{"formula": "RbTlNpSe3", "sg": "P21/m", "xc": "r2SCAN+rVV10", "E_above_hull [meV atom⁻¹]": 7, "cohesive energy per atom [eV/atom]": 4.03, "density [g/cm³]": 6.63, "ΔH_f (incl. SOC) [eV/atom]": -1.286}
{"formula": "AgReCl4", "sg": "P-1", "xc": "r2SCAN+rVV10", "E_above_hull [meV atom⁻¹]": 38, "cohesive energy per atom [eV/atom]": 3.53, "density [g/cm³]": 5.12, "ΔH_f (incl. SOC) [eV/atom]": -0.782}
{"formula": "hexagonal Nb₃TeI₇", "sg": "P6₃mc, #186", "xc": "r2SCAN+rVV10", "E_above_hull [meV atom⁻¹]": 0.0, "cohesive energy per atom [eV/atom]": 3.68, "density [g/cm³]": 6.06, "ΔH_f (incl. SOC) [eV/atom]": -0.661}
{"formula": "rhombohedral YTlS₂", "sg": "R3̄m, #166", "xc": "r2SCAN+rVV10", "E_above_hull [meV atom⁻¹]": 0.0, "cohesive energy per atom [eV/atom]": 4.95, "density [g/cm³]": 5.76, "ΔH_f (incl. SOC) [eV/atom]": -1.697}
{"formula": "monoclinic PbSCl", "sg": "C2/m, #12", "xc": "r2SCAN+rVV10", "E_above_hull [meV atom⁻¹]": 36, "cohesive energy per atom [eV/atom]": 3.42, "density [g/cm³]": 5.49, "ΔH_f (incl. SOC) [eV/atom]": -0.831}
{"formula": "orthorhombic AlLa₃S₆", "sg": "Cmc2₁, #36", "xc": "r2SCAN+rVV10", "E_above_hull [meV atom⁻¹]": 18, "cohesive energy per atom [eV/atom]": 5.72, "density [g/cm³]": 4.08}
{"formula": "Ba2LaF7", "sg": "P21/c", "xc": "r2SCAN", "E_above_hull [meV atom⁻¹]": 25, "cohesive energy per atom [eV/atom]": 5.72, "density [g/cm³]": 5.52}
{"formula": "hexagonal LaRb₃Te₂O₉", "sg": "P6₃/mmc, #194", "xc": "r2SCAN", "E_above_hull [meV atom⁻¹]": 0.0, "cohesive energy per atom [eV/atom]": 4.36, "density [g/cm³]": 5.32, "ΔH_f (incl. SOC) [eV/atom]": -1.934}
{"formula": "monoclinic InNiSr₃O₆", "sg": "C2/c, #15", "xc": "r2SCAN+U", "E_above_hull [meV atom⁻¹]": 0.0, "density [g/cm³]": 5.93}
{"formula": "triclinic C₁₄H₁₅FO₃S", "sg": "P1̄, #2", "xc": "r2SCAN+rVV10", "E_above_hull [meV atom⁻¹]": 172, "cohesive energy per atom [eV/atom]": 4.87, "density [g/cm³]": 1.43}
{"formula": "monoclinic RuTlBr₆", "sg": "C2/m, #12", "xc": "r2SCAN+rVV10", "E_above_hull [meV atom⁻¹]": 38, "cohesive energy per atom [eV/atom]": 2.70, "density [g/cm³]": 5.65, "ΔH_f (incl. SOC) [eV/atom]": -0.447}
{"formula": "LiSrScTe3", "sg": "P21/m", "xc": "r2SCAN+rVV10", "E_above_hull [meV atom⁻¹]": 66, "cohesive energy per atom [eV/atom]": 4.09, "density [g/cm³]": 4.96, "ΔH_f (incl. SOC) [eV/atom]": -1.535}
{"formula": "hexagonal BeO", "sg": "P6₃/m, #176", "xc": "r2SCAN", "E_above_hull [meV atom⁻¹]": 72, "cohesive energy per atom [eV/atom]": 6.23, "density [g/cm³]": 2.57, "experiment": "BeO (P63mc): cohesive energy 1183.1 kJ/mol, or 6.131 eV per atom (298 K, enthalpy of atomisation at 298.15 K); BeO (alpha, hexagonal, P63mc): density 3 g/cm³"}
{"formula": "triclinic C₁₂H₁₀Cl₂N₂Zn", "sg": "P1̄, #2", "xc": "r2SCAN+rVV10", "E_above_hull [meV atom⁻¹]": 205, "cohesive energy per atom [eV/atom]": 4.96, "density [g/cm³]": 1.77}
{"formula": "triclinic C₂₈H₂₈N₄O₂S₂", "sg": "P1̄, #2", "xc": "r2SCAN+rVV10", "E_above_hull [meV atom⁻¹]": 204, "cohesive energy per atom [eV/atom]": 4.95, "density [g/cm³]": 1.40}
{"formula": "orthorhombic WNa₃O₄F", "sg": "Pnma, #62", "xc": "r2SCAN", "E_above_hull [meV atom⁻¹]": 19, "cohesive energy per atom [eV/atom]": 5.06, "density [g/cm³]": 4.17, "ΔH_f (incl. SOC) [eV/atom]": -2.451}
{"formula": "alpha-SnCsBr₃", "xc": "r2SCAN+rVV10", "E_above_hull [meV atom⁻¹]": 6, "cohesive energy per atom [eV/atom]": 3.09, "density [g/cm³]": 4.24, "ΔH_f (incl. SOC) [eV/atom]": -1.343}
{"formula": "monoclinic YTbRb₂S₄", "sg": "P2/m, #10", "xc": "r2SCAN+rVV10", "remark": "4f levels left out", "E_above_hull [meV atom⁻¹]": 0.0, "density [g/cm³]": 4.20}
{"formula": "monoclinic C₁₂H₈Ag₂N₈O₆", "sg": "C2/c, #15", "xc": "r2SCAN+rVV10", "E_above_hull [meV atom⁻¹]": 487, "cohesive energy per atom [eV/atom]": 4.83, "density [g/cm³]": 2.60}
{"formula": "monoclinic Cr₂LiP₃O₁₀", "sg": "P2₁/m, #11", "xc": "r2SCAN+U", "E_above_hull [meV atom⁻¹]": 64, "density [g/cm³]": 3.31}
{"formula": "Ag2MgF4", "sg": "Cmmm", "xc": "r2SCAN", "E_above_hull [meV atom⁻¹]": 67, "cohesive energy per atom [eV/atom]": 3.81, "density [g/cm³]": 4.74}
{"formula": "monoclinic C₁₂H₈Br₂O₄S₂", "sg": "C2/c, #15", "xc": "r2SCAN+rVV10", "E_above_hull [meV atom⁻¹]": 347, "cohesive energy per atom [eV/atom]": 4.85, "density [g/cm³]": 2.21}
{"formula": "tetragonal AlTlPo₂", "sg": "I4/mcm, #140", "xc": "r2SCAN+rVV10", "E_above_hull [meV atom⁻¹]": 0.0, "cohesive energy per atom [eV/atom]": 3.09, "density [g/cm³]": 8.21, "ΔH_f (incl. SOC) [eV/atom]": -0.225}
{"formula": "monoclinic AgP₂", "sg": "P2₁/c, #14", "xc": "r2SCAN", "E_above_hull [meV atom⁻¹]": 0.0, "cohesive energy per atom [eV/atom]": 3.26, "density [g/cm³]": 4.96, "experiment": "density 5.01 g/cm³"}